Simulation summary

SrGa2S4 (space group I422), at 300 K by DFT-r2SCAN => median vg of heat-carrying phonons along the κ_max direction 3.2 km s⁻¹, median τph (heat carriers, highest-κ direction) 7.0 ps
In2LaPt (space group Cmcm, orthorhombic) by DFT-HSE06 => calculated E_gap 0.00 eV
Ba2PdPt4Ga3 (space group P-4m2, tetragonal) by DFT-r2SCAN => reflectance at 450 nm 50 %, reflectance at 550 nm 49 %, reflectance at 633 nm 52 %, reflectance at 650 nm 51 %
Ca3Al2As4 (space group C2/c, monoclinic), point defect Al_As, site (0.11, 0.33, 0.48), multiplicity 8, Wyckoff letter f by r2SCAN with HSE06 band edges => trap level Et − Ev (-/2-) 1.17 eV, trap depth Ec − Et (-/2-) 0.56 eV
BaIr6Ga12 (space group R-3m) by DFT-r2SCAN => absorptive part ε2 of the interband dielectric function averaged from 800 to 2500 nm 29
SrLaGa3O7 (space group Cmm2, orthorhombic) by DFT-r2SCAN => strongest infrared line wavenumber 532 cm⁻¹, integrated IR intensity (strongest peak) 897 km/mol, total infrared intensity 7103 km/mol, highest polar longitudinal optical phonon frequency 821 cm⁻¹
K2SeS (space group P63mc, hexagonal), (0001)-plane biaxial strain: +1.5% by DFT-PBEsol => lowest ω_opt(Γ) (< 0 if imaginary) 42.37 cm⁻¹
MgGaAlO4 (space group C2/m) by DFT-r2SCAN => unit-cell edge length a 9.336 Å, cell length b 2.825 Å, length of lattice vector c 9.496 Å
Mg3In4Bi (space group C2/m) by DFT-r2SCAN => electronic DOS at the Fermi energy 0.43 per eV per atom
Ba2La2NiTe2O12 (space group R-3) by r2SCAN+U => electron effective mass in the ab plane 1.6 mₑ, me* along c 11 mₑ
Mg2Ge (space group P-62m, hexagonal) by DFT-r2SCAN => real permittivity ε′ at 633 nm 23, imaginary relative permittivity (2nk) at 633 nm 28
Ga2TeS (space group P-3m1, trigonal), P-3m1 ordering, 17% unlike pairs by DFT (LDA) => mean atomic volume 24.7 Å3/atom
In4AsSb3 (space group P-4m2) by SCAN => calculated E_gap 0.00 eV
spinel Y2ZnSe4 by r2SCAN+rVV10 => mean atomic volume 26.5 Å3/atom
MnAlBr6 (space group C2/m, monoclinic) by r2SCAN+U+rVV10 => electron effective mass for density of states calculations 3.7 mₑ, effective density of states in the conduction band at 300 K 1.8e+20 cm⁻³, E(next same-spin CB) − E(lowest CB) 2.78 eV, hole mass 8.1 mₑ, m*_DOS,h 9.1 mₑ, NV (300 K) 6.9e+20 cm⁻³
MoTe2 (space group R-3m, rhombohedral), temperature: 600, bands: hse06, carriers: electrons, doping: 19 by AMSET without the carriers' screening of phonons (r2SCAN's bands fitted to HSE06's, with spin-orbit coupling) => AMSET electron drift mobility at T = 600 K 141 cm²/Vs, μe (AMSET, 600 K, second-best axis) 147 cm²/Vs, POP share of the total electron scattering rate at 600 K (pure crystal) 78 %, 1/τ_POP (electrons, pure crystal, 600 K) 14.1 per ps, AMSET-calculated mobility at 600 K for an electron concentration of 10¹⁹ cm⁻³ 76 cm²/Vs, electrical conductivity σ calculated with AMSET for 10¹⁹ cm⁻³ electron doping at 600 K 123 S/cm
LaCuZnP2 (space group P3m1) by HSE06 with spin–orbit coupling => undoped thermopower S at 300 K with relaxation time inversely proportional to the DOS 230 uV/K, undoped thermopower S at 600 K with relaxation time inversely proportional to the DOS 64 uV/K, undoped thermopower S at 900 K with relaxation time inversely proportional to the DOS 26 uV/K
hexagonal AlN (11-20) deposited on rhombohedral MgTiO3 (01-12) by r2SCAN+rVV10 with HSE06 band edges => VBO (AlN relative to MgTiO3) 1.30 eV, CBO (AlN relative to MgTiO3) 1.68 eV
Sc2Se3 (space group R-3m, rhombohedral) by r2SCAN+rVV10 => hole eff. mass (ab plane) 1.5 mₑ, m*h,∥c 0.38 mₑ
Cs2SnSb2 (space group Ibam, orthorhombic) by DFT-HSE06 => calculated Eg^dir 1.41 eV, calculated band gap with SOC 1.23 eV, calculated minimum direct band gap with spin-orbit coupling 1.37 eV
Hf2O(PO4)2 (space group Cmce) by DFT-r2SCAN => static dielectric constant κ 9.9
NaCrVCl6 (space group P-31c) by r2SCAN+U => hole eff. mass (ab plane) 33 mₑ, m*h,∥c 29 mₑ
Ag4In5Ga (space group C2/m, monoclinic) by DFT-r2SCAN => imaginary dielectric function ε2 (interband only) at 0.5 eV 140, imaginary dielectric function ε2 (interband only) at 0.75 eV 93, imaginary dielectric function ε2 (interband only) at 1 eV 83, imaginary dielectric function ε2 (interband only) at 1.25 eV 51, imaginary dielectric function ε2 (interband only) at 1.5 eV 33, imaginary dielectric function ε2 (interband only) at 2 eV 16
CdAl4As4Se (space group R3m, rhombohedral) by DFT-r2SCAN => 11 component of the elastic stiffness tensor in Voigt notation 126 GPa, 12 component of the elastic stiffness tensor in Voigt notation 43.9 GPa, 13 component of the elastic stiffness tensor in Voigt notation 37.9 GPa, 33 component of the elastic stiffness tensor in Voigt notation 143 GPa, 44 component of the elastic stiffness tensor in Voigt notation 30.9 GPa, 14 component of the elastic stiffness tensor in Voigt notation -10.7 GPa
KNiScCl6 (space group P312) by r2SCAN+U+rVV10 => saturation magnetisation μ_0M_s 0.098 T
Rb4AuHBr2 (space group P2/m, monoclinic) by r2SCAN+rVV10 => formation enthalpy -1.07 eV atom⁻¹
La2Ni2SnSiAs2 (space group P4mm, tetragonal) by rev-vdW-DF2 => D(E) averaged from about 0.2 eV below to about 0.2 eV above EF 0.617 states/eV per atom
huntite-type LuAl3(BO3)4 by DFT-r2SCAN => electron effective mass for density of states calculations 4.6 mₑ, effective density of states in the conduction band at 300 K 2.5e+20 cm⁻³, energy offset of the second conduction band from the first 0.47 eV, hole mass 32 mₑ, m*_DOS,h 23 mₑ, NV (300 K) 2.8e+21 cm⁻³
LiZrCoPb (space group P4222, tetragonal) by PBEsol+DMFT => maximum PM-phase persistent d-shell moment 0.562 Bohr magnetons, maximum equal-time d-shell moment 1.469 Bohr magnetons, quasiparticle mass enhancement factor m*/mb 1.738
TiAu2 (space group I4/mmm), (101) surface, ending in Au over Au by DFT-r2SCAN => workfunction 4.56 eV
EuPSe3 (space group P21/c, monoclinic) by r2SCAN+rVV10 => europium 5d occupation number per atom 1.3, europium 4f occupation number per atom 6.9, Eu 4f-band center vs. VBM (occupied states) -0.08 eV, phosphorus 3p occupation number per atom 3.0, selenium 4p occupation number per atom 4.4, Se 4p-band center vs. VBM (occupied states) -3.87 eV
TlMoO2F3 (space group Imma, orthorhombic) by r2SCAN+rVV10 => Mo–O nearest-neighbor distance 1.70 Å, Mo–F nearest-neighbor distance 1.90 Å, Tl–O nearest-neighbor distance 2.70 Å